Calculated properties

- BaTe3(100) [P-42_1m]/Si(111) [Fd-3m]: r2SCAN+rVV10 shortest distance across 2.50 Å
- Ga2Se3(010) [Cc]/C(110) [Fd-3m]: r2SCAN+rVV10 shortest distance across 2.01 Å